First-principles data

We ran SevenNet-l3i5 (machine-learned potential) on Mg2Co2Sn (space group P4/mbm) and found that its minimum optical phonon frequency ω_min at the Γ point (imaginary modes negative) is 31.96 cm-1.
We ran PBEsol on CdZnSSe (space group P6_3mc) and found that its minimum optical phonon frequency ω_min at the Γ point (imaginary modes negative) is 33.02 cm-1, its κl,avg (300 K) is 9.773 W/m·K, its basal-plane (⊥ c) lattice thermal conductivity at T = 300 K is 10.48 W/m·K, its phonon thermal conductivity along the c-axis at 300 K is 8.359 W/m·K and its Tr(κL)/3 at 300 K with zero isotopic mass variance is 10.15 W/m·K.
When YTiN2 (space group R-3m) is calculated with PBEsol, the minimum optical phonon frequency ω_min at the Γ point (imaginary modes negative) is 174.5 cm-1.
When AgScSe2 (space group I-42d) (at the lattice parameters of AgInSe2) is calculated with PET-MAD-S 1.6 (machine-learned potential), the minimum optical phonon frequency ω_min at the Γ point (imaginary modes negative) is 16.85 cm-1.
We ran PBEsol on hexagonal-diamond germanium (under +4.5% shear between [0001] and [11-20]) and found that its minimum optical phonon frequency ω_min at the Γ point (imaginary modes negative) is 49.75 cm-1.
When LaSi2NbO8 (space group I-4m2) is calculated with PET-OMat-S (machine-learned potential), the minimum optical phonon frequency ω_min at the Γ point (imaginary modes negative) is 101.9 cm-1, the κl,avg (300 K) is 3.543 W/m·K, the basal-plane (⊥ c) lattice thermal conductivity at T = 300 K is 3.024 W/m·K, the phonon thermal conductivity along the c-axis at 300 K is 4.582 W/m·K and the Tr(κL)/3 at 300 K with zero isotopic mass variance is 3.549 W/m·K.
We ran HSE03+SOC on NaCaMgInBr6 (space group R3) and found that its minimum optical phonon frequency ω_min at the Γ point (imaginary modes negative) is 36.49 cm-1.
When Cs2InAs (space group Amm2) is calculated with optB88-vdW, the minimum optical phonon frequency ω_min at the Γ point (imaginary modes negative) is 34.62 cm-1.
When In8As5Sb3 (space group R3m) is calculated with r2SCAN (remark: metallic, and in good metals electrons carry most of the heat; the lattice part leaves out scattering by electrons, so may be too high), the minimum optical phonon frequency ω_min at the Γ point (imaginary modes negative) is 20.51 cm-1, the κl,avg (300 K) is 10.20 W/m·K, the basal-plane (⊥ c) lattice thermal conductivity at T = 300 K is 10.82 W/m·K, the phonon thermal conductivity along the c-axis at 300 K is 8.958 W/m·K and the Tr(κL)/3 at 300 K with zero isotopic mass variance is 10.23 W/m·K.
When MgGaTlSe2Te2 (space group C2) is calculated with r2SCAN, the minimum optical phonon frequency ω_min at the Γ point (imaginary modes negative) is 50.73 cm-1.
When Mg2AuCu (space group Fm-3m) is calculated with EAM (force field), the minimum optical phonon frequency ω_min at the Γ point (imaginary modes negative) is 113.4 cm-1.
We ran SevenNet-l3i5 (machine-learned potential) on Sc5Co4Si (space group P4/mmm) and found that its minimum optical phonon frequency ω_min at the Γ point (imaginary modes negative) is 42.87 cm-1.
When ZrMoSiGe (space group Pmm2) is calculated with PET-OMAD-S (machine-learned potential) (remark: doubtful: it relaxed to a cell whose proportions differ from the given one's by over 8%), the minimum optical phonon frequency ω_min at the Γ point (imaginary modes negative) is 78.88 cm-1.
When Au2InSn (space group Pm) is calculated with PBEsol, the minimum optical phonon frequency ω_min at the Γ point (imaginary modes negative) is 32.06 cm-1.
When AgPdSn2 (space group P4/mmm) is calculated with PBEsol, the minimum optical phonon frequency ω_min at the Γ point (imaginary modes negative) is 33.39 cm-1.
We ran PET-OMat-S (machine-learned potential) on Mo4S7Te (space group R3m) and found that its minimum optical phonon frequency ω_min at the Γ point (imaginary modes negative) is 88.20 cm-1.